DFT results

Calculations on In3BAsSb3 (Pm) with r2SCAN+D3(BJ)-ATM yield a volume of the unit cell (Z = 1) of 228.9 Å³ and a volume per atom of 28.62 Å³.
Calculations on W3Mo (P4/mmm) with CHGNet 0.3.0 (machine-learned potential) yield a volume of the unit cell (4 atoms) of 64.53 Å³.
Calculations on Cr2IrSe5 (P2/c) with r2SCAN+rVV10 yield a volume of the unit cell of 321.4 Å³ and a number of formula units Z of 2.
With DFT (r2SCAN), we obtain for NaAuF6 (R-3) a volume of the unit cell (hexagonal axes, 24 atoms) of 342.0 Å³.
Calculations on Sn7Ge5Pb2 (Cm) with PET-MAD-S 1.6 (machine-learned potential) yield a volume of the unit cell of 887.7 Å³, a number of formula units Z of 2 and a volume per atom of 31.70 Å³.
Calculations on Pt3Ag2 (P-3m1) with DFT (LDA) yield a volume of the unit cell of 76.06 Å³ and a number of formula units Z of 1.
With DFT (PBEsol), we obtain for TiSi4C5 (R3m) a volume of the unit cell (hexagonal axes) of 325.4 Å³ and a number of formula units Z of 3.
Calculations on BaSr8As6 (R-3) with DFT (PBEsol) yield a volume of the unit cell (hexagonal axes, 45 atoms) of 1444 Å³.
With DFT (PBE), we obtain for CdZn2Se3 (P3m1) a volume of the unit cell of 306.6 Å³ and a number of atoms in the cell of 12.
With DFT (r2SCAN), we obtain for GaSiO3 (I4_1/a) a volume of the unit cell (160 atoms) of 2518 Å³ and a volume per atom of 15.74 Å³.
With DFT (PBEsol), we obtain for zincblende GaBi a volume of the unit cell of 254.0 Å³ and a number of atoms in the cell of 8.
With r2SCAN+rVV10, we obtain for Rb6AuCl4 (Cmcm) a volume of the unit cell (44 atoms) of 1697 Å³ and a volume per atom of 38.56 Å³.
Calculations on TiWRu2 (P4/mmm) with DFT (PBE) yield a volume of the unit cell of 59.29 Å³, a number of atoms in the cell of 4 and a volume per atom of 14.82 Å³.
With HSE06+D3(BJ), we obtain for La4SeS3At4 (Cm) a volume of the unit cell of 838.4 Å³ and a number of formula units Z of 2.
With r2SCAN+SOC, we obtain for CaRuC (P4/nmm) a volume of the unit cell (6 atoms) of 114.2 Å³.
With PET-OMat-S (machine-learned potential), we obtain for V3HfCN3 (P4/mmm) a volume of the unit cell of 78.26 Å³ and a number of formula units Z of 1.